Computed values

NpLi4O5 [I4/m, tetragonal] by BEEF-vdW -> unit cell volume (20 atoms) 201.1 Å³